crystal; space group; functional; remark; net magnetic moment μ [Bohr magnetons per atom]
hexagonal LiIn2; P63/mmc, no. 194; DFT (r2SCAN); -; 0.00
orthorhombic Nd3TaO7; C2221, no. 20; DFT (r2SCAN); 4f moments left out; 0.00